According to r²SCAN+rVV10, triclinic C20H14ClN in P-1 has a ΔE_f of -0.01 eV/atom.

According to DFT-LDA, rhombohedral Ga2Cu2S3Se in R3m (remark: doubtful: it includes the strain energy of another functional's geometry) has a ΔE_f of -0.31 eV/atom.

According to r²SCAN, tetragonal YCo4Al8 intermetallic in I4/mmm has a ΔE_f of -0.47 eV/atom.

At the r²SCAN level, monoclinic VAgOF4 in P21/c shows a ΔE_f of -2.47 eV/atom.

At the rev-vdW-DF2 level, trigonal HgSiAsH in P3m1 shows a ΔE_f of 0.03 eV/atom.

At the r²SCAN level, tetragonal Co13Ir3 intermetallic in P4/mmm shows a ΔE_f of 0.00 eV/atom.

According to WC, ZnNi2Ga in P4/mmm has a ΔE_f of -0.35 eV/atom.

At the r²SCAN+D3(BJ) level, trigonal InSnAsSe in P3m1 shows a ΔE_f of -0.35 eV/atom.

According to r²SCAN, tetragonal NiCuZn6 intermetallic in I4/mmm has a ΔE_f of -0.09 eV/atom.

At the r²SCAN level, tetragonal yttrium cobalt rhodium carbide Y2CoRhC in P4/mmm shows a ΔE_f of -0.47 eV/atom.

At the r²SCAN level, tetragonal Hf4TiRu5 intermetallic in P4/mmm shows a ΔE_f of -0.84 eV/atom.

According to r²SCAN+D3(BJ), V2Se3SH2 in R3m has a ΔE_f of -0.65 eV/atom.

At the RPA@r²SCAN level, cubic scandium aluminum nitride Sc3AlN4 in P-43m shows a ΔE_f of -1.58 eV/atom.

According to HSE, hexagonal Hg2Sr2PAs in P-6m2 has a ΔE_f of -0.59 eV/atom.

According to r²SCAN+SOC, rhombohedral Au2PtZn4 intermetallic in R-3m has a ΔE_f of -0.33 eV/atom.

At the r²SCAN level, monoclinic Mn2IrAl intermetallic in Pm shows a ΔE_f of -0.48 eV/atom.